Simulation summary

Compound	Space group	Case	observed	Theory	Remark	Result
monoclinic MnVF5	C2/c	-	-	r2SCAN+U	-	effective density of valence states at 300 K 5.9e+20 per cm³; distance to the next valence band of its spin 0.12 eV
Na2MgSnSSe3	Cm	-	-	DFT (LDA)	doubtful	hole mass (harmonic mean over directions) 1.046 m_e
Fm-3m ScB12(100) on I-4 ZnAl2Te4(100)	-	-	-	r2SCAN+rVV10 with HSE06 band edges	this method failed a lab check: a barrier's change between two metals on one substrate	electron barrier 1.44 eV; hole barrier 0.756 eV
aluminum phosphide/Zn0.8125Cd0.1875S interface, strained to Zn0.8125Cd0.1875S (110)	-	-	-	HSE06 + SOC	-	hole barrier from the first layer into the second 0.642 eV; calculated first layer's gap 2.250 eV; calculated second layer's gap 3.035 eV
trirutile-type MgTa2O6	-	Cl substitutional on O, 4f (0.31, 0.31, 0), growth limit minimizing the defect's ΔH_f	-	r2SCAN with HSE06 band edges	further charges may be stable	formation energy with Fermi level at valence band top (charge +1) -1.73 eV; formation energy with Fermi level at valence band top (charge -1) 7.00 eV
Fe4CoPd2Ni	I4/mmm	+1.2% biaxial strain in the (001) plane	-	EAM (force field)	-	volume 13 Å³ per atom
orthorhombic Mg5Pd3	Cmmm	-	-	DFT (LDA)	doubtful: it includes the strain energy of another functional's geometry	formation energy -0.6 eV per atom
tetragonal Pd5ZnAs	P4/mmm	-	-	DFT (r2SCAN)	-	mean interband ε2 from 800 to 2500 nm 32
Ni5Rh4Cu	C2/m	-	-	DFT (r2SCAN)	-	magnetisation 0.74 T; spin polarisation at Fermi level -61 %
HIrS2	P3m1	-	-	PET-OMat-S (machine-learned potential)	-	elastic constant C44 0.82 GPa; Poisson's ratio (Hill average) 0.294
monoclinic Mn2Pd3Ag4Au2	C2/m	spin-paired calculation	-	r2SCAN+rVV10	doubtful: it includes the strain energy of another functional's geometry	energy relative to the ferromagnetic start 3285 meV per Mn atom
rutile GeO2	P42/mnm	+1.5% shear strain between [001] and [100]	-	PBEsol on HSE06 bands + SOC	-	electron mobility at 300 K (mean over directions) 433.0 cm²/(V s)
orthorhombic La2WO6	P212121	-	-	hybrid DFT (HSE06)	-	calculated band gap 4.9 eV
rhombohedral Sc8CSe4S3	R-3m	-	-	hybrid DFT (HSE06)	-	calculated band gap 0.0 eV
monoclinic Li4PtSiO6	C2	-	-	DFT (r2SCAN)	-	nearest neighbours (Si–O) 1.80 Å; nearest neighbours (Pt–O) 2.01 Å; nearest neighbours (Li–O) 2.02 Å
monoclinic K3Np2PuTe6	C2/m	-	-	r2SCAN+rVV10	-	nearest neighbours (Pu–Te) 3.16 Å; nearest neighbours (Np–Te) 3.17 Å; nearest neighbours (K–Te) 3.50 Å
monoclinic V2O5	Cc	O vacancy, Wyckoff position 4a (0.52, 0.16, 0.02)	-	r2SCAN with HSE06 band edges	further charges may be stable	zero phonon line (hole capture at charge +1) 2.18 eV; relaxation energy (hole capture at charge +1) 0.80 eV; mean phonon energy (hole capture at charge +1) 97 meV; lower bound on the Huang Rhys factor (hole capture at charge +1) 8.2; classical barrier to nonradiative capture (hole capture at charge +1) 0.60 eV; emission peak if radiative (hole capture at charge +1) 1.38 eV
wurtzite ZnSe	P63mc	-	band gap = 2.8 eV (wurtzite, 0 K, direct)	DD-r2SCANH	-	calculated widest gap near the Fermi level 2.949 eV; calculated gap between filled and empty levels 2.949 eV
tetragonal DyBi2O4Cl	P4/mmm	valence-band holes	-	hybrid DFT (HSE06)	-	Seebeck coefficient at 600 K (doping 1e+18 per cm³) 667 μV/K; Seebeck coefficient at 600 K (doping 1e+19 per cm³) 469 μV/K; Seebeck coefficient at 600 K (doping 1e+20 per cm³) 277 μV/K; Seebeck coefficient at 600 K (doping 1e+21 per cm³) 124 μV/K
orthorhombic SrScPO	Pmc21	-	-	DFT (r2SCAN)	signs depend on the cell's orientation	ions' part of the Pockels coefficient (r33) 2.58 pm/V; ions' part of the Pockels coefficient (r42) 0.51 pm/V; ions' part of the Pockels coefficient (r23) 0.20 pm/V; ions' part of the Pockels coefficient (r13) 0.55 pm/V; ions' part of the Pockels coefficient (r51) 0.00 pm/V
InGaBi2	I-42d	-	-	DFT (PBEsol)	metallic, and in good metals electrons carry most of the heat; the lattice part leaves out scattering by electrons, so may be too high	lowest optical phonon at the zone centre (negative if imaginary) 22.60 cm⁻¹; mean lattice thermal conductivity at 300 K 5.649 W/(m K); lattice thermal conductivity across the c axis at 300 K 5.930 W/(m K); lattice thermal conductivity along the c axis at 300 K 5.085 W/(m K); mean lattice thermal conductivity at 300 K with a single isotope of each element 5.654 W/(m K)
orthorhombic KHg2InSe4	I222	+3% shear, axes [100] and [010]	-	DFT (PBEsol)	-	calculated band gap 1.3 eV
tetragonal CaGa2SiN4	I-42m	-	-	DFT (r2SCAN)	-	elastic constant (C11) 325 GPa; elastic constant (C12) 114 GPa; elastic constant (C13) 145 GPa; elastic constant (C33) 143 GPa; elastic constant (C44) 133 GPa; elastic constant (C66) 82.3 GPa
tetragonal ordered Sr0.25Ca0.75Mg	P4/mmm	-	-	DFT (r2SCAN)	-	calculated band gap 0.0 eV
monoclinic LaY4Se5	C2/m	-	-	DFT (r2SCAN)	-	colour CIELAB (L*) 76; colour CIELAB (a*) 3; colour CIELAB (b*) 42; colour CIELAB (C*) 42
orthorhombic Fr2CuAgO4	Amm2	+3% [100] uniaxial strain	-	DD-r2SCANH	-	calculated smallest direct gap 3.975 eV
Cs3NaAg2F9	P-3m1	-	-	DFT (r2SCAN)	-	nearest neighbours (Ag–F) 2.12 Å; nearest neighbours (Na–F) 2.32 Å; nearest neighbours (Cs–F) 3.07 Å
Pnma NiGe(101) on Fm-3m Cu(100), fit 4	-	-	-	r2SCAN+rVV10	-	work of separation 2.81 J/m²; shortest distance across 2.26 Å; contact potential 0.282 eV
tetragonal SrBe2N2	I4/mcm	N interstitial, defect formation energy minimized over growth conditions	-	r2SCAN with HSE06 band edges	-	formation energy with Fermi level in mid gap 3.28 eV
hexagonal Ti4GaSnC2	P-6m2	-	-	DFT (r2SCAN)	-	resistivity times mean free path along worst axis 33.7 ×10⁻¹⁶ Ω m²
triclinic Ni2CoMn3(PO4)6	P1	-	-	r2SCAN+U shifted to the HSE06 gap	-	refractive index at 589 nm (at 47° from b) 2.08; refractive index at 589 nm (at 53° from a) 2.26; refractive index at 589 nm (at 9° from c) 2.26
RbBrCl3	P1	-	-	r2SCAN+rVV10	-	energy above hull 14 meV/atom; cohesive energy 2.30 eV/atom; density 2.88 g/cm³